First-principles data

HSE06 run on K2NiF4-type rubidium tetrachlorocadmate, interstitial chlorine (Cl_i) (remark: further charges may be stable) finished: (+1/−1) defect level above the top of the valence band = 1.45 eV, (+1/−1) defect level below the bottom of the conduction band = 3.13 eV
r²SCAN run on La2YNi (Cmcm) finished: net magnetization = 0.11 Bohr magnetons per atom
GGA-PBEsol run on Ag2Al2Se3Te (C2) (remark: doubtful: two programs disagree under PBEsol) finished: cell volume per atom = 25.4 Å^3/atom
SCAN run on Ti2CS MAX phase finished: c33 = 384 GPa, c44 = 167 GPa, c66 = 127 GPa
r²SCAN run on Y4Ir7Ga6 (Im-3m) finished: maximum phonon frequency ω_max at the Gamma point (no NAC) = 231 cm-1, lowest optic-mode frequency ω_opt,min = 63 cm-1, in-phase vibration frequency of Y and its periodic replicas = 155.5 cm-1
r²SCAN run on Ti2Co2Ir2ZnGa (P-4m2) finished: B0 = 204 GPa
r²SCAN run on HfTaSb (I4/mmm) finished: reflectivity at 450 nm = 47 %, reflectivity at 550 nm = 52 %, reflectivity at 633 nm = 49 %, reflectivity at 650 nm = 49 %
r²SCAN run on AlTiO3 (P-1) finished: net magnetization = 0.00 Bohr magnetons per atom
r²SCAN run on YScRhPt (P4mm) finished: mean Bader basin volume V_Bader of Y = 14.3 Å³, mean Bader basin volume V_Bader of Sc = 10.2 Å³, mean Bader basin volume V_Bader of Rh = 24.6 Å³, mean Bader basin volume V_Bader of Pt = 26.1 Å³
r²SCAN+U+rVV10 run on K3Na3VCl8 (R-3m) finished: depth of the other spin channel's band edge below the valence band maximum = 2.42 eV, absolute difference between majority- and minority-spin CBM energies = 0.26 eV
r²SCAN+rVV10 shifted to the HSE06 gap run on AuSbSe3 (C2/m) finished: static refractive index n(0) = 4.65, ε∞ = 21.6, real part of the complex refractive index at 589 nm = 3.42, birefringence Δn at long wavelengths = 2.558, birefringence value (Δn) at λ = 589 nm = 2.221, direct-transition absorption onset at α = 1 × 10⁴ cm⁻¹ = 0.77 eV
GGA-PBEsol run on RhAsSe (Pca2_1) (remark: doubtful) finished: electron band mass = 0.35 m_e
r²SCAN run on La2TiPt4Si3 (P-4m2) finished: unscreened Drude plasma energy = 3.28 eV, lowest unscreened intraband plasma energy over electric-field directions = 1.89 eV, lowest-energy plasmon = 15.25 eV, solar absorptivity of the opaque material = 48 %, daylight transmission at 10 nm thickness = 34 %, width of the hyperbolic region = 0.00 eV
r²SCAN run on ScWB4 (P6/mmm) finished: B0 = 263 GPa
r²SCAN+rVV10 run on Co2Pt2CuRu2 (Pm) finished: DOS near EF (about ±0.4 eV) = 1.004 states/eV per atom, electron spin polarization in an energy window around EF = -10.12 %, maximum atom-resolved spin moment = 2.067 μB
PET-OMat-S (machine-learned potential) run on RbScTe2 (R-3m) finished: cell volume per atom = 34.8 Å^3/atom